Calculations on YCo2SiAs (#107) with PBEsol yield a conventional cell volume (Z = 2) of 146.4 Å³ and a volume per atom of 14.64 Å³.
Calculations on WSiP3 (#156) with rev-vdW-DF2 yield a cell volume V of 179.9 Å³ and a number of formula units Z of 2.
Calculations on MgNiO2 (I41/amd) with r2SCAN+U yield a unit cell volume of 147.0 Å³ and a number of formula units Z of 4.
With PBEsol, we obtain for Mg6Ta2CdC (P-3m1) a cell volume (Z = 1) of 190.9 Å³.
With MACE-MPA-0 (machine-learned potential), we obtain for Hf2V2SiGe (#42) a unit cell volume of 390.9 Å³ and a number of formula units Z of 4.
Calculations on BaGa2ZrO6 (P4/mmm) with r2SCAN yield a unit-cell volume (Z = 1) of 113.6 Å³.
Calculations on SnSSe (#12) with PBE+D3(BJ) yield a conventional cell volume of 289.5 Å³ and a number of formula units Z of 4.
Calculations on KV4O9 (#7) with r2SCAN+U yield a unit cell volume of 397.0 Å³ and a number of formula units Z of 2.